Computed values

When ZrHfAg (space group P4/nmm) is calculated with rev-vdW-DF2, the density of states N(E) averaged over approximately EF ± 0.2 eV is 0.959 states/eV per atom.
When W2TiC2 (space group Immm, orthorhombic) (using the TiNb2C2 cell parameters) is calculated with GGA-PBEsol, the density of states N(E) averaged over approximately EF ± 0.2 eV is 0.468 states/eV per atom.
When Ni2CoMoSi5 (space group Imm2, orthorhombic) is calculated with LDA, the density of states N(E) averaged over approximately EF ± 0.2 eV is 0.549 states/eV per atom.
We ran HSE on Nb3TiB4 (space group Pmm2, orthorhombic) and found that its density of states N(E) averaged over approximately EF ± 0.2 eV is 0.211 states/eV per atom.
When AlAuCaSi2 (space group I-4m2, tetragonal) is calculated with GGA-PBEsol, the density of states N(E) averaged over approximately EF ± 0.2 eV is 0.236 states/eV per atom.
We ran LDA on V2TaN (space group C2/m, monoclinic) and found that its density of states N(E) averaged over approximately EF ± 0.2 eV is 0.615 states/eV per atom and its average electron speed at the Fermi level is 3.113 10⁵ m/s.
When RhW (space group Pmma, orthorhombic) is calculated with r²SCAN, the density of states N(E) averaged over approximately EF ± 0.2 eV is 0.703 states/eV per atom and the average electron speed at the Fermi level is 5.413 10⁵ m/s.
When a thin (010)-oriented layer of Co6TaTi5 (parent-cubic {110} orientation, thickness of about 12 Å, with replacement of the outermost cobalt by nickel) is calculated with BLYP, the density of states N(E) averaged over approximately EF ± 0.2 eV is 1.260 states/eV per atom and the spin polarization near the Fermi level is -0.10 %.
We ran r²SCAN on ZnPt2ScLa (space group I-4m2, tetragonal) (biaxially strained by -1.5% in the (001) plane) and found that its density of states N(E) averaged over approximately EF ± 0.2 eV is 0.652 states/eV per atom, its elastic strain energy is 3.815 meV per atom and its average in-plane stress (tensile positive) is -2.004 GPa.
We ran HSE on a (110) film of Ca5Zn4Ge (about 10 Å thick (on the ordered crystal's own axes), with Mg for the outermost Ca) and found that its density of states N(E) averaged over approximately EF ± 0.2 eV is 0.407 states/eV per atom.
We ran SCAN on HfPS (space group P4/nmm, tetragonal) and found that its density of states N(E) averaged over approximately EF ± 0.2 eV is 0.260 states/eV per atom.
We ran HISS on Nb2Ti (space group Cmcm, orthorhombic) and found that its density of states N(E) averaged over approximately EF ± 0.2 eV is 0.945 states/eV per atom.
We ran GGA-PBEsol on Au6PtCoMn (space group Cm, monoclinic) and found that its density of states N(E) averaged over approximately EF ± 0.2 eV is 0.748 states/eV per atom, its spin polarization near the Fermi level is -57.95 % and its largest local spin magnetic moment μ_spin is 3.963 Bohr magnetons.
We ran HSE on TiAgCu4 (space group F-43m) and found that its density of states N(E) averaged over approximately EF ± 0.2 eV is 0.483 states/eV per atom, its Voigt–Reuss–Hill shear modulus is 63.88 GPa, its Hill Young's modulus EH is 165.2 GPa, its C11 is 206.3 GPa, its C12 is 96.68 GPa and its C44 is 70.77 GPa.
When Au5Ag4Bi (space group P3m1) (on the lattice of Au5In4Bi) is calculated with r²SCAN, the density of states N(E) averaged over approximately EF ± 0.2 eV is 0.381 states/eV per atom.
When InNi2 (space group Fd-3m, cubic) (using the Cu2In cell parameters) is calculated with HSE, the density of states N(E) averaged over approximately EF ± 0.2 eV is 0.713 states/eV per atom, the spin polarization near the Fermi level is -41.43 % and the largest local spin magnetic moment μ_spin is 0.717 Bohr magnetons.